Computed values

SrZrTeO$_6$ (#163), electron carriers; r²SCAN + SOC; Seebeck coefficient at 300 K (doping 1e+18 per cm³): -505 μV/K; Seebeck coefficient at 300 K (doping 1e+19 per cm³): -312 μV/K; Seebeck coefficient at 300 K (doping 1e+20 per cm³): -150 μV/K; Seebeck coefficient at 300 K (doping 1e+21 per cm³): -38 μV/K
BiSc$_3$(BO$_3$)$_4$ (#155), electron carriers; HSE06 + SOC; Seebeck coefficient at 300 K (doping 1e+18 per cm³): -669 μV/K; Seebeck coefficient at 300 K (doping 1e+19 per cm³): -472 μV/K; Seebeck coefficient at 300 K (doping 1e+20 per cm³): -280 μV/K; Seebeck coefficient at 300 K (doping 1e+21 per cm³): -118 μV/K